When tetragonal BaMgAl3 (I-4m2, no. 119) is calculated with r²SCAN, the magnitude of e²qQ/h at the Mg site is 5.95 MHz and the max. NQR freq. (Mg) is 1.78 MHz.